Simulation summary

barium monoferrite (BaFe$_{2}$S$_{4}$)
functional: r2SCAN
pressure derivative of the band gap: -16.9 meV/GPa
calculated ∂E$_{g}$/∂(ln V): 0.52 eV
calculated derivative of the smallest direct gap with respect to ln V: 1.44 eV
slope of ln(magnetic moment) vs. ln(volume): 0.38
bulk modulus (K): 30.6 GPa

rhombohedral HoFe2Al (space group No. 166), gap: HSE06, wavelength: 365, period: 100, width: 30, height: 150
functional: Meep, on r2SCAN
wire-grid PER at 365 nm: 23.2 dB
WGP transmission T (λ = 365 nm): 65 %

hexagonal La3CoSiS7 (space group No. 173)
functional: r2SCAN shifted to the HSE06 gap
static refractive index n(0): 2.51
high-frequency dielectric constant: 6.31
real part of the complex refractive index at 589 nm: 2.67
Δn(λ → ∞): 0.026
birefringence value (Δn) at λ = 589 nm: 0.035
energy at which direct absorption first reaches 1 per micrometre: 2.58 eV

EuCuSeF (space group P4/nmm)
functional: r2SCAN shifted to the HSE06 gap
static refractive index n(0): 2.42
high-frequency dielectric constant: 5.87
real part of the complex refractive index at 589 nm: 2.64
Δn(λ → ∞): 0.133
birefringence value (Δn) at λ = 589 nm: 0.211
energy at which direct absorption first reaches 1 per micrometre: 2.26 eV

Sb$_{2}$Te$_{2}$S (space group R-3m, no. 166)
functional: r2SCAN+rVV10
calculated energy band gap: 0.3 eV

Ba2Sr2P2O (space group I4/mmm), holes
functional: r2SCAN + SOC
remark: The undoped crystal's own electrons and holes change the coefficient by 10 μV/K or more up to 10¹⁸ per cm³ at 900 K, and the second set's often at heavier doping and lower temperature too. Those values hang on the gap, and on giving electrons and holes the same relaxation time. r2SCAN usually makes a gap too narrow. HSE06 gives these bands a gap of 1.19 eV
thermoelectric power (TEP) at 900 K with doping of 1e+18 per cubic centimetre: 462 μV/K
thermoelectric power (TEP) at 900 K with doping of 1e+19 per cubic centimetre: 481 μV/K
thermoelectric power (TEP) at 900 K with doping of 1e+20 per cubic centimetre: 296 μV/K
thermoelectric power (TEP) at 900 K with doping of 1e+21 per cubic centimetre: 153 μV/K

BaSr$_{3}$Zn$_{2}$ (space group C2/m, no. 12), neutral vacancy on the strontium sublattice (site 3 of 3), 36-atom supercell, referenced to the pure elements
functional: PBEsol
E$_{form}$: 1.1 eV

Y$_{3}$Mg$_{3}$RhCuAl (space group P-6, no. 174)
functional: r2SCAN
imaginary dielectric function ε$_{2}$ (interband only) at 0.5 eV: 89
imaginary dielectric function ε$_{2}$ (interband only) at 0.75 eV: 59
imaginary dielectric function ε$_{2}$ (interband only) at 1 eV: 30
imaginary dielectric function ε$_{2}$ (interband only) at 1.25 eV: 29
imaginary dielectric function ε$_{2}$ (interband only) at 1.5 eV: 26
imaginary dielectric function ε$_{2}$ (interband only) at 2 eV: 18

Cs$_{2}$PdAuO$_{4}$ (space group Amm2, no. 38), neutral vacancy on the palladium sublattice, 32-atom supercell, referenced to the pure elements
functional: PBEsol
E$_{form}$: 3.4 eV

BaMgBiF (space group P4/nmm), +1% biaxial strain in the (001) plane
functional: PBEsol
remark: doubtful
mean clamped-ion dielectric constant: 8.408
mean long-wavelength refractive index: 2.900

Ni2Mo3O8 (space group P63mc), +1% uniaxial strain along [0001]
functional: r2SCAN
remark: doubtful: a label or description may not fit the structure that was computed
net magnetization: 0.3 μB per atom

LaCu$_{2}$Ge$_{2}$ (space group I4/mmm, no. 139)
functional: r2SCAN
number of 5d electrons per lanthanum atom in filled states: 2.3
centroid of the occupied La 5d PDOS (E$_{F}$ = 0): -2.70 eV
number of 4f electrons per lanthanum atom in filled states: 0.2
centroid of the occupied La 4f PDOS (E$_{F}$ = 0): -1.93 eV
number of 3d electrons per copper atom in filled states: 9.7
centroid of the occupied Cu 3d PDOS (E$_{F}$ = 0): -3.39 eV

MnPdTe$_{3}$ (space group Pm, no. 6)
functional: r2SCAN+rVV10
Mn 3d partial density of states at the Fermi level per eV per Mn atom: 0.25
Pd 4d partial density of states at the Fermi level per eV per Pd atom: 0.22
Te 5s partial density of states at the Fermi level per eV per Te atom: 0.018
Te 5p partial density of states at the Fermi level per eV per Te atom: 0.47

P2OS2 (space group C2/m)
functional: rev-vdW-DF2
calculated minimum direct band gap: 1.196 eV

Fm-3m HfN(100) on Pnma Mg2SiO4(100)
functional: r2SCAN+rVV10
remark: this method failed a lab check: work of separation
interfacial work of separation: 0.966 J/m2

TmNiSb (space group F-43m)
functional: r2SCAN
bulk/shear modulus ratio: 1.54
longitudinal wave velocity: 4.52 km/s
transverse acoustic velocity: 2.67 km/s
average speed of sound: 2.96 km/s
T$_{D}$: 322 K
minimum phonon thermal conductivity: 0.74 W/mK